Calculated properties

ordered Ca0.5Sr0.5O2 in C2/m, pressure: 12 GPa by rSCAN → mean electron effective mass 0.62 m_e
Er on InAlP2(001) by r²SCAN → interface energy -2.62 J/m²
Mg2SeS in I-42d by r²SCAN → highest polar longitudinal frequency 399 cm-1
AgCuBeSiTe4 in I-4 by HSE06+D3 → formation energy -0.2 eV/atom
NaNi(SO4)F in C2/c by r²SCAN+U → largest atomic moment 1.72 μB, magnetisation 0.00 T, lead of parallel spins over the best other order -10 meV per magnetic atom
La3Mg3Ru2 in C2/m by r²SCAN → bulk modulus 45 GPa
non-crystalline silicon aluminum phosphorus oxide (Si0.58Al0.32P0.1O1.89) by r²SCAN+rVV10 (remark: a learned potential made the glass) → harmonic heat capacity (500 K) 0.978 J/(g K), harmonic heat capacity (600 K) 1.04 J/(g K)
RbLiCdS2 in I-4m2 by r²SCAN+rVV10 → shear modulus 16.5 GPa, Young's modulus 41.9 GPa, Poisson ratio 0.27, density 3.76 g/cm³, hydrostatic bulk modulus 29.7 GPa, universal anisotropy index 0.73
V2CAs MAX phase, neutral vacancy on the C sublattice (v_C), C-rich regime by r²SCAN → unrelaxed formation energy 2.02 eV, change of net moment 0.0 μB
NiRh6Pt in C2/m by r²SCAN → states at Fermi level with spin-orbit coupling 1.29 per eV per atom, cohesive energy with spin-orbit coupling 5.15 eV/atom
Ta2Rh5Ga in Pbam by r²SCAN → permittivity at 633 nm (ε1) 20, permittivity at 633 nm (ε2) 27
Bi4SnTe7 in P-3m1 by HSE06 + spin-orbit coupling → undoped conductivity over relaxation time (300 K) 0.78 ×10¹⁸ per Ω m s, undoped conductivity over relaxation time (600 K) 3.0 ×10¹⁸ per Ω m s, undoped conductivity over relaxation time (900 K) 5.5 ×10¹⁸ per Ω m s
HfGeSe4 in Cmc2_1 by r²SCAN+rVV10 → field gradient Vzz (Hf) -6.58 ×10²¹ V/m², field gradient's asymmetry (Hf) 0.36, quadrupole coupling size (Hf) 536 MHz, highest NQR line (Hf) 113 MHz, field gradient Vzz (Ge) -13.8 ×10²¹ V/m², field gradient's asymmetry (Ge) 0.14
Mg2FePtO6 in R3 by r²SCAN+U → mean Bader charge (Mg) 1.76 e, mean Bader charge (Fe) 1.94 e, mean Bader charge (Pt) 1.74 e, mean Bader charge (O) -1.20 e
La5PSe4 in I4/mmm by r²SCAN+rVV10 → density of states within about 0.2 eV of the Fermi level 0.479 states/eV per atom
rock-salt lead(II) telluride, Te interstitial (Te_i), growth conditions giving the lowest defect formation energy by r²SCAN+rVV10 with HSE06 band edges (remark: further charges may be stable) → formation energy with Fermi level in mid gap 2.13 eV